DFT results

r2SCAN with HSE06 band edges run on Ru contact to InAlAs2(001) (remark: this method failed a lab check: a barrier's change between two contacts on one III–V crystal; this method failed a lab check: a barrier's change between two nitrides or other such compounds on Si or Ge) finished: Schottky barrier height for electrons = 0.657 eV, Schottky barrier height for holes = 0.703 eV
r2SCAN with HSE06 band edges run on Mo2B contact to Ga2AsP(001) (remark: this method failed its lab check) finished: Schottky barrier height for electrons = 0.74 eV, Schottky barrier height for holes = 1.07 eV
r2SCAN+rVV10 with HSE06 band edges run on WSi2(110) contact to ZrSe3 monolayer (remark: the sheet didn't stay whole; this method failed a lab check: a barrier's change between two contacts, against spectra) finished: Schottky barrier height for electrons = 0.293 eV, Schottky barrier height for holes = 0.931 eV
r2SCAN+rVV10 with HSE06 band edges run on CoSb3(110) with a RhSi(110) overlayer (remark: this method failed a lab check: a barrier's change between two metals on one substrate) finished: Schottky barrier height for electrons = 0.697 eV, Schottky barrier height for holes = 0.0968 eV
r2SCAN+rVV10 with HSE06 band edges run on Zn(0001) on ZnO(10−10) (wurtzite structure) finished: Schottky barrier height for electrons = 0.03 eV
r2SCAN with hybrid band edges run on a-Sc0.7Si0.3O1.41N0.16 on a GaN substrate (remark: a learned potential made the glass; this method failed a lab check: barrier for electrons) finished: conduction band offset (Sc0.7Si0.3O1.41N0.16 relative to GaN) = 2.234 eV
r2SCAN with HSE06 band edges run on Ni3Ge on InP(110) (remark: this method failed its lab check) finished: Schottky barrier height for electrons = 0.31 eV, Schottky barrier height for holes = 1.02 eV
r2SCAN+rVV10 with HSE06 band edges run on Pnma PdSi(011) on F-43m ZnS(100) (remark: this method failed a lab check: a barrier's change between two metals on one substrate) finished: Schottky barrier height for electrons = 1.28 eV, Schottky barrier height for holes = 2.12 eV